Calculated properties

| crystal | symmetry | method | DOS at EF [per eV per atom] |
|---|---|---|---|
| MgRuGa | #107 | DFT-r2SCAN | 0.40 |
| TbNiAl | P-62m | DFT-r2SCAN | 0.73 |
| Sc2PtCu2 | #71 | DFT-r2SCAN | 0.52 |
| Y2Ru2Sn | #71 | DFT-r2SCAN | 0.67 |
| WPt2Ag | #123 | DFT-r2SCAN | 0.42 |
| SrNiSi | #62 | DFT-r2SCAN | 0.52 |
| ZrMnRu2 | #123 | DFT-r2SCAN | 0.47 |
| LaSc5In3 | #189 | DFT-r2SCAN | 0.74 |
| Ca4Tl3Sn | #123 | DFT-r2SCAN | 0.45 |
| Ni8Zn2In | #12 | DFT-r2SCAN | 0.76 |
| Ag3Cu2Se4 | P-1 | DFT-r2SCAN | 0.59 |
| Th2CmO6 | #164 | DFT-r2SCAN | 0.19 |